Simulation summary

compound	space group	theory	unit-cell volume [Å³]	number of formula units Z
Pd3Zn4	P-1	DFT (r2SCAN)	195.7	2